Calculated properties

crystal; symmetry; case; method; remark; result
Zr2GeTe; R3m; -; DFT (r2SCAN); -; "crystal density 7.01 g cm⁻³; energy relative to the most stable decomposition products 24 meV/atom; crystal binding energy relative to isolated atoms 5.35 eV/atom; density of states at the Fermi level 0.10 per eV per atom"
MgSeO₃ (magnesium selenite); Pnma; -; DFT (r2SCAN); -; "average second-order on-site IFC of Mg atoms 125 N/m; average second-order on-site IFC of Se atoms 544 N/m; average second-order on-site IFC of O atoms 223 N/m"
Ba₃Pd₂Sb₃; Cmcm; Mössbauer hyperfine parameters of 121Sb; r2SCAN+rVV10; -; average isomer shift relative to InSb 0.87 mm/s
K₃MgTi₇O₁₆; P1; -; r2SCAN+U; -; cell volume per atom 13 Å3/atom
RbCdCl₃ (rubidium cadmium chloride); Pnma; Li replacing Cd, at the allowed chemical potentials that minimize its formation energy; r2SCAN+rVV10 with HSE06 band edges; -; "formation energy at the VBM for charge state +1 1.26 eV; formation energy at the VBM for charge state 0 1.85 eV; formation energy at the VBM for charge state -1 2.88 eV"
Na2S2O7; P-1; at 300 K; DFT (r2SCAN); -; "lattice thermal conductivity κ_L 1.0 W m-1 K-1; lattice thermal conductivity without isotope scattering 1.0 W m-1 K-1; lattice thermal conductivity κ_L for 100 nm grains 0.97 W m-1 K-1; lattice thermal diffusivity α_L 0.46 mm²/s; C_V per unit volume 2.20 MJ/(m³ K)"
Be2Ge2AsP3; C2; holes; r2SCAN + SOC; The undoped crystal's own electrons and holes change the coefficient by 10 μV/K or more up to 10¹⁸ per cm³ at 900 K, and the second set's often at heavier doping and lower temperature too. Those values hang on the gap, and on giving electrons and holes the same relaxation time. r2SCAN usually makes a gap too narrow. HSE06 gives these bands a gap of 1.44 eV; "600 K Seebeck coefficient when doped to 1e+18 carriers per cubic centimeter 576 μV K⁻¹; 600 K Seebeck coefficient when doped to 1e+19 carriers per cubic centimeter 382 μV K⁻¹; 600 K Seebeck coefficient when doped to 1e+20 carriers per cubic centimeter 205 μV K⁻¹; 600 K Seebeck coefficient when doped to 1e+21 carriers per cubic centimeter 75 μV K⁻¹"
YbSi₂(112̄0) [P6/mmm] with a NbSi₂(0001) [P6₂22] overlayer; -; -; r2SCAN+rVV10; -; "work per unit area to separate the interface into two free surfaces 2.30 J/m²; shortest interatomic distance across the interface 2.30 Å"
Ta₃V₈W; P3m1; -; DFT (r2SCAN); -; enthalpy of formation -0.1 eV/atom
Ba2AcNpS6; P21/c; -; r2SCAN+rVV10; -; "Np–S nearest-neighbor distance 2.60 Å; Ac–S nearest-neighbor distance 2.91 Å; Ba–S nearest-neighbor distance 3.13 Å"
SrLu₂O₄ (strontium lutetium oxide); Fd3̄m; for T = 600 K; DFT (r2SCAN); -; "lattice thermal conductivity κ_L 5.8 W m-1 K-1; lattice thermal conductivity without isotope scattering 5.8 W m-1 K-1; lattice thermal conductivity κ_L for 100 nm grains 3.6 W m-1 K-1; lattice thermal diffusivity α_L 2.3 mm²/s; C_V per unit volume 2.49 MJ/(m³ K); heat-capacity-weighted anharmonic linewidth (% of frequency) 4.1"
AgCu₂MnSe₄; I4̄2m; -; DFT (r2SCAN); -; bulk elastic modulus 61 GPa